Calculated properties

When Al2PAs (P3m1) is calculated with PBEsol, the unit-cell volume (4 atoms) is 86.81 Å³.

When vacancy-ordered double perovskite K<sub>2</sub>TiCl<sub>6</sub> is calculated with PET-MAD-S 1.6 (machine-learned potential), the conventional cell volume (Z = 4) is 946.2 Å³.

When Sc<sub>5</sub>In<sub>3</sub>N<sub>8</sub> (Pmm2) is calculated with PET-OMat-S (machine-learned potential), the volume of the unit cell is 193.4 Å³ and the number of formula units Z is 1.

We ran PBEsol on Hf<sub>4</sub>C<sub>3</sub>N (P4/mmm) and found that its unit-cell volume is 96.29 Å³ and its number of atoms in the cell is 8.

When Li4PrZnSb3 (R3m) is calculated with r2SCAN+rVV10, the conventional cell volume (hexagonal axes, 27 atoms) is 610.2 Å³.

We ran PET-OMAD-S (machine-learned potential) on Ge<sub>3</sub>Si<sub>6</sub>C (R3m) and found that its conventional cell volume (hexagonal axes, Z = 3) is 559.3 Å³.

When YNbN<sub>2</sub> (R-3m) is calculated with r²SCAN, the unit-cell volume (hexagonal axes, Z = 3) is 147.2 Å³.

We ran r²SCAN on ScHfSn (P4/nmm) and found that its unit cell volume (Z = 2) is 140.0 Å³.

We ran PBE on ordered AlP<sub>0.75</sub>Sb<sub>0.25</sub> (Amm2) and found that its cell volume (16 atoms) is 367.2 Å³ and its volume per atom is 22.95 Å³.

When Ba<sub>5</sub>SnS<sub>6</sub> (C2/m) is calculated with r²SCAN, the unit cell volume (Z = 2) is 761.8 Å³.

When V<sub>2</sub>O<sub>5</sub> (C2/m) is calculated with r2SCAN+U+rVV10, the unit cell volume (28 atoms) is 349.7 Å³.

We ran r2SCAN+rVV10 on MgV<sub>2</sub>Se<sub>4</sub> (P2<sub>1</sub>/m) and found that its cell volume V (Z = 2) is 281.0 Å³.